Compound & Symmetry & System & Theory & Result \\
\hline
BSb & P42/mnm, no. 136 & [110]–[001] shear strain: +3.6% & HSE06 & theoretical E_g (direct) 1.279 eV; hole effective mass (harmonic mean over directions) 0.274 mₑ; strain energy E_s 6.026 meV atom⁻¹; shear stress σ_s 2.842 GPa \\
C19H14N2O4 & P-1, no. 2 & - & r2SCAN+SOC & spin splitting of the valence band 0.00 meV; valence-band spin-splitting coefficient α 0.00 eV Å; spin splitting of the conduction band 0.00 meV; linear spin-splitting coefficient of the conduction band 0.00 eV Å \\